Simulation summary

Within HSE, triclinic Ca2Ag4Sn3GeCl16 (space group P1) is found to have a computed bandgap energy of 3.3 eV.